Calculated properties

We ran r2SCAN meta-GGA on rhombohedral Ag1 Bi1 Br6 Li2 (#146) (+1% biaxial strain in the (0001) plane) and found that its strain normal to the (0001) plane is -0.931 %.